| Formula | Symmetry | Functional | Remark | Result |
|---|---|---|---|---|
| Hf3PtS7Te | R3m, rhombohedral | MS-PBEl | - | volume of the conventional unit cell (hexagonal axes, 36 atoms) 847.9 Å³; volume per atom 23.55 Å³ |
| SiGe | R3, rhombohedral | BLYP | - | unit-cell volume (hexagonal axes) 519.7 Å³; number of atoms in the cell 24; volume per atom 21.65 Å³ |
| Sr2CaMoO6 | P21/c | r2SCAN meta-GGA | - | conventional cell volume (20 atoms) 276.0 Å³ |
| KRbLiHgF6 | F-43m | r2SCAN meta-GGA | - | unit-cell volume 591.1 Å³; number of formula units Z 4 |
| Co5AlSi2 | Pbam | r2SCAN meta-GGA | - | volume of the conventional unit cell (Z = 2) 170.7 Å³ |
| Y3Th | Pm-3m | GGA-PBEsol | - | unit cell volume (Z = 1) 122.3 Å³ |
| SrCo3(P2O7)2 | P21/c | r2SCAN+U | - | conventional cell volume (44 atoms) 511.7 Å³ |
| Zn3Ni2Al3S8 | P-4 | r2SCAN meta-GGA | - | volume of the unit cell 295.0 Å³; number of formula units Z 1; volume per atom 18.44 Å³ |
| Cs2VF4 | I4/mmm, tetragonal | r2SCAN meta-GGA | not the ground state | unit cell volume 267.7 Å³; number of formula units Z 2 |
| In3S4 | C2/m, monoclinic | r2SCAN meta-GGA | - | unit cell volume (14 atoms) 319.3 Å³ |
| Fe4Co3 | R-3m, rhombohedral | MACE-MPA-0 (machine-learned potential) | - | volume of the unit cell (hexagonal axes, Z = 3) 245.2 Å³ |
| alpha-cristobalite silica | P41212, tetragonal | GGA-PBE | - | unit cell volume (12 atoms) 165.9 Å³ |
| AgInCdSiSe4 | I-4 | PBE0 | - | conventional cell volume (Z = 2) 462.2 Å³ |
| wurtzite GaP | P63mc | PET-MAD-S 1.6 (machine-learned potential) | - | unit cell volume (4 atoms) 80.95 Å³ |
| K2Ba3Ag18 | R-3m, rhombohedral | r2SCAN+rVV10 | - | conventional cell volume (hexagonal axes, Z = 3) 1640 Å³ |
| EuSn2Cl6 | P-62m | r2SCAN+rVV10 | - | unit cell volume (9 atoms) 216.5 Å³ |
| Mg4ZnCdO6 | C2, monoclinic | GGA-PBEsol | - | unit cell volume 242.3 Å³; number of atoms in the cell 24; volume per atom 10.10 Å³ |
| Ta2V2GeSi | P4mm, tetragonal | AM05 | - | conventional cell volume 87.34 Å³; number of atoms in the cell 6; volume per atom 14.56 Å³ |
| Cu5O6 | P2/m, monoclinic | r2SCAN+U | - | volume of the conventional unit cell 171.7 Å³; number of atoms in the cell 11 |
| Zr4Ru2NiGa | R-3m, rhombohedral | r2SCAN meta-GGA | - | unit cell volume (hexagonal axes, 24 atoms) 421.0 Å³ |
| Ru3Zn | P-6m2 | HSE12 | - | cell volume (4 atoms) 53.38 Å³ |
| RbKBiAs | P212121, orthorhombic | r2SCAN+rVV10 | - | volume of the conventional unit cell (16 atoms) 593.3 Å³ |
| InGa4P2As3 | R3m | GGA-PBEsol | - | unit cell volume (hexagonal axes) 680.0 Å³; number of atoms in the cell 30 |
| Hf2Nb5 | R-3m, rhombohedral | SG4 | - | conventional cell volume (hexagonal axes, Z = 3) 388.5 Å³; volume per atom 18.50 Å³ |
| MoNbN2 | I41/amd, tetragonal | GGA-PBEsol | - | cell volume V (16 atoms) 163.1 Å³ |
| MgGa2Se2S2 | C2, monoclinic | GGA-PBEsol | - | volume of the conventional unit cell 322.8 Å³; number of formula units Z 2; volume per atom 23.06 Å³ |
| Re2Os3Ag | P-6m2, hexagonal | r2SCAN+rVV10 | - | volume of the conventional unit cell 87.84 Å³; number of formula units Z 1 |
| SrSnTi2O6 | P4/mmm, tetragonal | MACE-MPA-0 (machine-learned potential) | - | unit cell volume (10 atoms) 122.7 Å³ |
| Rb2CrO3 | Cmcm, orthorhombic | r2SCAN+U | - | cell volume V (24 atoms) 476.9 Å³ |
| Rb4AgI5 | I4, tetragonal | r2SCAN+rVV10 | - | unit-cell volume (20 atoms) 882.4 Å³ |
| MgAl2P2 | P63/mmc, hexagonal | r2SCAN meta-GGA | - | cell volume (Z = 2) 194.9 Å³; volume per atom 19.49 Å³ |
| CoPtNi4 | Pm, monoclinic | EAM (force field) | - | cell volume 68.02 Å³; number of atoms in the cell 6 |